Simulation summary

r²SCAN+rVV10 run on Cs2Ga2As2O [C2/m], at 300 K finished: lattice thermal conductivity (a) = 3.2 W/(m K), lattice thermal conductivity (b) = 3.0 W/(m K), lattice thermal conductivity (c) = 1.7 W/(m K)
GGA-PBEsol run on BiLa2Te(11-20) slab [R-3m, rhombohedral], 9.2 Å film finished: surface energy = 0.89 J/m²
HSE run on half-Heusler CdLiP [F-43m, cubic] finished: volume = 18.8 Å³ per atom
r²SCAN run on SrBi2HfO6 [R3] (remark: without LO-TO splitting) finished: highest zone-center phonon frequency = 631 cm⁻¹
r²SCAN run on PdNi2S4 [Fd-3m, cubic] finished: interband ε2 (0.5 eV) = 50, interband ε2 (0.75 eV) = 37, interband ε2 (1 eV) = 37, interband ε2 (1.25 eV) = 31, interband ε2 (1.5 eV) = 28, interband ε2 (2 eV) = 18
r²SCAN+rVV10 run on PdNa3Br6 [R-3, rhombohedral] finished: plasma frequency = 0.72 eV, rms Fermi velocity = 0.86 ×10⁵ m/s, resistivity times mean free path = 117 ×10⁻¹⁶ Ω m², lowest plasma frequency = 0.69 eV, highest plasma frequency = 0.74 eV, resistivity times mean free path along best axis = 111 ×10⁻¹⁶ Ω m²
r²SCAN+rVV10 with HSE06 band edges run on Pd(001) on a 4H-structured SiC(11−20) substrate finished: electron barrier = 1.86 eV [experiment: Pd on SiC: Schottky barrier for electrons 1.2 eV (300 K, n-type, highest reported value)]
r²SCAN run on La3Cu2Si4 [C2/m] finished: mean interband ε2 from 800 to 2500 nm = 30
r²SCAN+rVV10 with HSE06 band edges run on zinc blende AlSb, N on the Sb site, in the growth that favours it most finished: formation energy with Fermi level at valence band top (charge 0) = 3.12 eV, formation energy with Fermi level at valence band top (charge -1) = 4.36 eV, formation energy with Fermi level at valence band top (charge -2) = 5.94 eV, formation energy with Fermi level at valence band top (charge -3) = 8.26 eV
r²SCAN+rVV10 run on amorphous (B2O3)0.51(BaO)0.4(Al2O3)0.09 (remark: a learned potential made the glass) finished: mean Born charge (Al) = 2.72 e, mean Born charge (B) = 2.12 e, mean Born charge (Ba) = 2.63 e, mean Born charge (O) = -1.69 e
r²SCAN run on Ga2Rh3La2 [Cmcm, orthorhombic] finished: electrons per atom (filled shells, La 5d) = 2.0, band centre from the Fermi level (filled shells, La 5d) = -2.59 eV, electrons per atom (filled shells, La 4f) = 0.2, band centre from the Fermi level (filled shells, La 4f) = -1.76 eV, electrons per atom (filled shells, Rh 4d) = 8.4, band centre from the Fermi level (filled shells, Rh 4d) = -2.34 eV
r²SCAN+rVV10 run on TiK2S3 [C2/c, monoclinic] finished: bulk modulus = 31 GPa